Computed values

| crystal | space group | functional | NN Cu–Cl separation [angstrom] | NN La–Cl separation [angstrom] |
|---|---|---|---|---|
| tetragonal LaCuCl4 | I41/amd, No. 141 | r2SCAN+rVV10 | 2.27 | 2.82 |